Computed values

crystal	symmetry	theory	remark	result
Ge1 Si1 W1	F222	DFT-PBEsol	-	unit-cell volume (Z = 8) 339.4 Å³
In1 Mg3 Sc2	Fmmm	DFT-r2SCAN	-	unit-cell volume 1096 Å³; number of formula units Z 8; volume per atom 22.83 Å³
Al1 Pt1 Th1	P-62m	DFT-r2SCAN	-	unit-cell volume 192.5 Å³; number of atoms in the cell 9; volume per atom 21.39 Å³
stannite Cu2CdSiTe4	-	DFT-r2SCAN	-	unit-cell volume (16 atoms) 448.2 Å³
Li1 P1 Ru1 Ti1	F-43m	PET-OMat-S+D3(BJ) (machine-learned potential)	-	unit-cell volume (16 atoms) 196.0 Å³; volume per atom 12.25 Å³
Ga1 In3 Sb4	P-43m	DFT-PBE	-	unit-cell volume 278.8 Å³; number of formula units Z 1; volume per atom 34.85 Å³
Br1 I3 Pd2	P-1	DFT-r2SCAN	-	unit-cell volume 392.9 Å³; number of formula units Z 2
Hf2NbIn	Cmmm	DFT-PBEsol	-	unit-cell volume (Z = 2) 162.2 Å³
SrMg2P2	I4/mmm	DFT-HSE06	-	unit-cell volume 225.3 Å³; number of atoms in the cell 10
K1 Na1 S1	P4/nmm	MS0	-	unit-cell volume (6 atoms) 153.1 Å³
Hf3 N4 Ti1	I4/mmm	PET-MAD-S 1.6 (machine-learned potential)	-	unit-cell volume (16 atoms) 178.9 Å³
Mo1 N2 Zr1	R-3m	PET-OMat-S (machine-learned potential)	-	unit-cell volume (hexagonal axes, 12 atoms) 132.2 Å³
Ca2 Se3 Si1 Te1	Amm2	DFT-PBEsol	-	unit-cell volume (14 atoms) 385.7 Å³
Ru4Al3Ge	Im-3m	vdW-DF3-opt1	-	unit-cell volume 212.7 Å³; number of formula units Z 2
F6 La1 Pr1	P321	r²SCAN+rVV10	-	unit-cell volume (Z = 3) 318.5 Å³
CoPtZrSi2	F222	DFT-PBEsol	-	unit-cell volume (Z = 12) 863.5 Å³
Cd1 Sb2 Sr2	Cmc21	PET-MAD-S 1.6 (machine-learned potential)	-	unit-cell volume (Z = 4) 674.9 Å³; volume per atom 33.75 Å³
Ni1 Pt1 Sn2 Sr1	P4/nmm	DFT-PBEsol	-	unit-cell volume (10 atoms) 216.4 Å³
sulfur (S)	P3121	DFT-r2SCAN	-	unit-cell volume 81.07 Å³; number of atoms in the cell 3; volume per atom 27.02 Å³
barium diselenide (BaSe2)	C2/c	AM05	-	unit-cell volume (12 atoms) 389.7 Å³
Ir1 Mn1 O4	C2/m	rVV10	-	unit-cell volume 136.7 Å³; number of formula units Z 2
Ba2 Ni1 Zn1	R3m	PET-OMat-S (machine-learned potential)	-	unit-cell volume (hexagonal axes) 437.1 Å³; number of formula units Z 3
silver gallium sulfide (AgGaS2)	P3m1	DFT-r2SCAN	-	unit-cell volume (Z = 1) 75.51 Å³
Nb3 Se3 Sn1	P63/m	DFT-r2SCAN	-	unit-cell volume (Z = 2) 300.2 Å³
Se6 Sn1 V1 Zr1	R3	BEEF-vdW	-	unit-cell volume (hexagonal axes, 27 atoms) 725.0 Å³
hexagonal lanthanum oxide	-	vdW-DF-C09	-	unit-cell volume 80.12 Å³; number of atoms in the cell 5; volume per atom 16.02 Å³
Gd1 H2 N1 O5	P21	DFT-PBE	-	unit-cell volume 191.9 Å³; number of atoms in the cell 18; volume per atom 10.66 Å³
Fe3 Pb1 Sn2	P6/mmm	WC	not the ground state	unit-cell volume 109.5 Å³; number of atoms in the cell 6
Tl3Ca2USe6	C2/m	r²SCAN+rVV10	-	unit-cell volume (24 atoms) 693.4 Å³
Al1 Au1 Bi2 Se5	P3m1	rev-vdW-DF2	-	unit-cell volume (Z = 1) 222.0 Å³
C1 Cl1 N1	P4/nmm	r²SCAN+rVV10	-	unit-cell volume 119.2 Å³; number of formula units Z 2; volume per atom 19.87 Å³
beryllium tungstate (BeWO4)	I41/amd	DFT-r2SCAN	-	unit-cell volume (24 atoms) 215.5 Å³